DFT results

TiTa2Ge6 [C222] by DFT-PBEsol -> unit-cell volume (Z = 2) 282.0 Å³
Cs2AgSbCl6 double perovskite [Fm-3m] by r2SCAN+rVV10 -> unit-cell volume 1196 Å³, number of atoms in the cell 40, volume per atom 29.91 Å³
W2Ni [Fm-3m] by EAM (force field) -> unit-cell volume 202.8 Å³, number of formula units Z 4, volume per atom 16.90 Å³
Ba2VGaO5 [Ima2] by PBE+U -> unit-cell volume 546.5 Å³, number of formula units Z 4, volume per atom 15.18 Å³
TlCuSe [P4/nmm] by r2SCAN+rVV10 -> unit-cell volume 134.4 Å³, number of formula units Z 2, volume per atom 22.40 Å³
K2Sr14Ge3Te9 [R3] by r2SCAN+rVV10 -> unit-cell volume (hexagonal axes, 84 atoms) 2890 Å³, volume per atom 34.40 Å³
HfZr3Co4Ni4Zn4 [P-43m] by DFT-PBEsol -> unit-cell volume 213.7 Å³, number of formula units Z 1
Ni2AuAl [P4/mmm] by OFR2 -> unit-cell volume (4 atoms) 50.45 Å³
beta-LaNiSb3 by DFT-r2SCAN -> unit-cell volume 999.6 Å³, number of atoms in the cell 40
beta-gallia by SevenNet-0 (machine-learned potential) -> unit-cell volume 219.2 Å³, number of atoms in the cell 20, volume per atom 10.96 Å³
RbLiPb2I6 [R3] by r2SCAN+rVV10 -> unit-cell volume (hexagonal axes) 1266 Å³, number of formula units Z 3
WZ indium(III) arsenide by PBE+D3 -> unit-cell volume (Z = 2) 116.6 Å³